First-principles data

Formula & Space group & Case & Theory & Remark & Result & measured \\
\hline
monoclinic Fe2AuF3 & C2 & - & r2SCAN+U & - & crystal density 5.03 g/cm^3 & - \\
trigonal WSiC2 & P3m1 & - & DFT-PBEsol & - & lowest zone-center optical phonon frequency (negative if imaginary) 147.4 cm-1 & - \\
tetragonal K2VF5 & P4/mmm & - & r2SCAN+U & - & crystal density 2.71 g/cm^3; decomposition energy (negative if stable) 19 meV/atom & - \\
rhombohedral KSbSe2 & R-3m & - & DFT-r2SCAN & - & E_form -0.8 eV/atom & - \\
triclinic CaMn3B8O16 & P1 & - & r2SCAN+U & the magnetic order is undecided & magnetic moment 0.2 μ_B/atom & - \\
LaMgAgZn & F-43m & - & DFT-r2SCAN & - & crystal density 6.12 g/cm^3; decomposition energy (negative if stable) 5 meV/atom; cohesive energy (E_coh) 2.80 eV/atom; DOS(EF) 0.48 per eV per atom & - \\
theta-alumina & - & (001) in-plane biaxial strain of -2% & HSE06@PBE & - & calculated band-gap energy 6.5 eV & unstrained Al2O3 (θ, C2/m): band gap 7.4 eV \\
cubic SrF2 & Fm-3m & -1.6% biaxial strain in the (110) plane & GW (G0W0@PBE) & - & calculated direct gap Eg,dir 10.35 eV & - \\
BeTe & F-43m & - & PBE+SOC & - & calculated direct gap Eg,dir 3.293 eV & smallest direct gap 4.1 eV (zinc blende, 300 K, optical reflection) \\
monoclinic MgMn4Co2Ni3 & Pm & - & DFT-r2SCAN & - & maximum on-site magnetic moment 3.47 μB; saturation magnetization 1.72 T; absolute DOS spin polarization at EF 77 %; E(lowest non-FM order) − E(FM) 54.1 meV per magnetic atom & - \\
tetragonal LuTiH4 & P4/mmm & - & DFT-PBE & - & atomic volume 9 Å^3/atom & - \\
TmCuGe & P63mc & - & DFT-r2SCAN & - & crystal density 9.40 g/cm^3; decomposition energy (negative if stable) -62 meV/atom; DOS(EF) 0.11 per eV per atom & - \\
tetragonal HgCd2 & I4/mmm & - & DFT-r2SCAN & - & calculated band-gap energy 0.0 eV & - \\
cubic LiMgAl2 & F-43m & - & DFT-r2SCAN & - & magnetic moment 0.0 μ_B/atom & - \\
cubic Ba2PaHfO6 & Fm-3m & - & DFT-PBE & - & E_form -3.2 eV/atom & - \\
CaCrMoO4 & Imma & - & r2SCAN+U & - & calculated direct band gap 2.70 eV & - \\